Ta₂TiSiC₄ in No. 156 by HISS -> density of states within about 0.2 eV of the Fermi energy 0.327 states/eV per atom
intermetallic HfCo₂Au in No. 123 by GGA-PBEsol -> density of states within about 0.2 eV of the Fermi energy 0.565 states/eV per atom, mean magnitude of the group velocity on the Fermi surface 2.530 10⁵ m/s, spin polarization around the Fermi energy -82.80 %, isotropic shear modulus μ (Hill approximation) 112.0 GPa, E_Hill 284.9 GPa, elastic modulus C11 336.7 GPa
Zr₄HfSiN₂ in No. 187, +2.4% biaxial strain in the (0001) plane, other dimensions held by HSE -> density of states within about 0.2 eV of the Fermi energy 0.542 states/eV per atom
D022 NbAl₃, +2% biaxial strain in the (110) plane by HISS -> density of states within about 0.2 eV of the Fermi energy 0.118 states/eV per atom, E_strained − E_unstrained 13.72 meV atom⁻¹, mean biaxial stress (tension positive) 6.740 GPa
face-centered cubic Rh, -2% biaxial strain in the (110) plane by OFR2 -> density of states within about 0.2 eV of the Fermi energy 1.244 states/eV per atom, mean magnitude of the group velocity on the Fermi surface 6.295 10⁵ m/s, E_strained − E_unstrained 22.80 meV atom⁻¹, mean biaxial stress (tension positive) -13.21 GPa
NbCd3 in Pm-3m, on the lattice of NbIr3 by WC -> density of states within about 0.2 eV of the Fermi energy 0.305 states/eV per atom, mean magnitude of the group velocity on the Fermi surface 5.959 10⁵ m/s
W3Ta in P4/mmm, on the lattice of W3Mo by GGA-PBEsol -> density of states within about 0.2 eV of the Fermi energy 0.360 states/eV per atom, mean magnitude of the group velocity on the Fermi surface 8.100 10⁵ m/s
intermetallic CoPtNi₃Al₃ (1 1 0) surface in No. 99, 10.0 Å film by GGA-PBEsol -> density of states within about 0.2 eV of the Fermi energy 0.683 states/eV per atom
scandium nickel germanide ScNiGe in No. 186 by WC -> density of states within about 0.2 eV of the Fermi energy 0.662 states/eV per atom
molybdenum tungsten nitride MoW₂N₃ in No. 155 by AM05 -> density of states within about 0.2 eV of the Fermi energy 0.485 states/eV per atom
barium molybdenum oxide Ba₂MoO₄ in No. 139 by HSE -> density of states within about 0.2 eV of the Fermi energy 0.236 states/eV per atom
intermetallic TiGa₂ in No. 65, +2.4% uniaxial strain along [010] by GGA-PBEsol -> density of states within about 0.2 eV of the Fermi energy 0.441 states/eV per atom, E_strained − E_unstrained 4.104 meV atom⁻¹, axial stress under uniaxial loading (tensile positive) 3.833 GPa
intermetallic AlW₃ in No. 123 by LDA -> density of states within about 0.2 eV of the Fermi energy 0.802 states/eV per atom, mean magnitude of the group velocity on the Fermi surface 4.809 10⁵ m/s
Ta2RuN in P-6m2 by MS-PBEl -> density of states within about 0.2 eV of the Fermi energy 0.876 states/eV per atom, mean magnitude of the group velocity on the Fermi surface 2.944 10⁵ m/s
intermetallic MgSc₃Pd₂ (1 1 0) surface in No. 123, 11.9 Å film by r²SCAN -> density of states within about 0.2 eV of the Fermi energy 0.853 states/eV per atom
Heusler ScPd2In in Fm-3m, (110) surface, 4.6 Å film by HSE -> density of states within about 0.2 eV of the Fermi energy 0.412 states/eV per atom
intermetallic Rh₄AgCu in No. 38, on the lattice of Co4AgCu by SOGGA -> density of states within about 0.2 eV of the Fermi energy 1.435 states/eV per atom
YZn2Ge in P4/mmm, +2.4% biaxial strain in the (001) plane, other dimensions held by LDA -> density of states within about 0.2 eV of the Fermi energy 0.287 states/eV per atom, mean magnitude of the group velocity on the Fermi surface 8.924 10⁵ m/s, E_strained − E_unstrained 15.61 meV atom⁻¹, mean biaxial stress (tension positive) 5.569 GPa
intermetallic BaMgIn₃ in No. 119, +1.5% uniaxial strain along [100], other dimensions held by GGA-PBEsol -> density of states within about 0.2 eV of the Fermi energy 0.332 states/eV per atom, E_strained − E_unstrained 0.948 meV atom⁻¹, axial stress under uniaxial loading (tensile positive) 1.022 GPa
Ga₃AsSb₂ in No. 156, at 2 GPa by r²SCAN -> density of states within about 0.2 eV of the Fermi energy 0.018 states/eV per atom
niobium ruthenium germanide NbRu₄Ge₃ in No. 47 by AM05 -> density of states within about 0.2 eV of the Fermi energy 0.410 states/eV per atom
intermetallic Mg₃IrCu (0 1 0) surface in No. 63, 16.4 Å film by GGA-PBEsol -> density of states within about 0.2 eV of the Fermi energy 0.384 states/eV per atom
YCo2Ge2 in P4/nmm, (100) surface, 8.0 Å film by SG4 -> density of states within about 0.2 eV of the Fermi energy 0.725 states/eV per atom
titanium vanadium oxide TiV₃O₆ in No. 146 by LDA -> density of states within about 0.2 eV of the Fermi energy 0.791 states/eV per atom, spin polarization around the Fermi energy 57.70 %, maximum local spin moment 1.478 μB